Calculated properties

PBEsol predicts that Y3Tl2Zn in P-3m1 has a DOS within ~0.4 eV of EF of 0.679 states/eV per atom and an alloy formation enthalpy from the Pm3̄m parent compounds YTl and YZn of 4.580 meV per atom. MS2 gives the Hf_{Zr} defect in ZrNb₂CN₂ in C2/m (1 in 5) a DOS within ~0.4 eV of EF of 0.363 states/eV per atom. r2SCAN+SOC gives ullmannite nickel antimony sulfide a DOS within ~0.4 eV of EF of 0.434 states/eV per atom. r2SCAN gives NbSiC₂ in P6₃mc a DOS within ~0.4 eV of EF of 0.387 states/eV per atom. PBEsol predicts that Ti₂MoB₆ in R3̄m has a DOS within ~0.4 eV of EF of 0.280 states/eV per atom, a G_Hill of 250.3 GPa, a VRH-averaged elastic modulus E of 582.4 GPa, a maximum phonon frequency at Γ (simulation cell) of 896.1 1/cm, an alloy formation enthalpy from the P6/mmm parent compounds MoB₂ and TiB₂ of -41.35 meV per atom and a VRH Poisson's ratio of 0.163. PBE+D3 gives Cl substituting for O (site 1 of 2) in SrCa2Cu3O6 in P2/m (1 in 12) a DOS within ~0.4 eV of EF of 0.168 states/eV per atom. PBE predicts that CoCuSi4 in R-3m (under +4.5% of biaxial strain in the (0001) plane ({111} on the underlying cubic axes)) has a DOS within ~0.4 eV of EF of 0.335 states/eV per atom. PW91 gives Mg3PbS4 in Pm-3m a DOS within ~0.4 eV of EF of 0.033 states/eV per atom.